When WNbC2 (Amm2) is calculated with r2SCAN meta-GGA, the cell volume V (16 atoms) is 175.5 Å³.